First-principles data

* Zn5HgS3Te3 (P3m1): Stillinger-Weber (force field) unit cell volume (Z = 1) 300.2 Å³
* TiCrSi4C6 (Pmm2): r²SCAN unit-cell volume 131.3 Å³, number of atoms in the cell 12
* Ca4Mn2As2Se3 (P-3m1): r²SCAN+rVV10 conventional cell volume 261.2 Å³, number of atoms in the cell 11
* Pd2NiSi2 (P3m1): r²SCAN conventional cell volume 153.1 Å³, number of atoms in the cell 10, volume per atom 15.31 Å³
* CsCl-type CoSi (Pm-3m): HSE12s volume of the conventional unit cell (2 atoms) 20.98 Å³, volume per atom 10.49 Å³
* Sr2CdPbTe4 (P2/m): r²SCAN cell volume 278.1 Å³, number of atoms in the cell 8
* GeSi2 (Fddd): AM05 unit-cell volume (24 atoms) 378.3 Å³, volume per atom 15.76 Å³
* CsCl-type LaAg (Pm-3m): r²SCAN unit cell volume (2 atoms) 55.51 Å³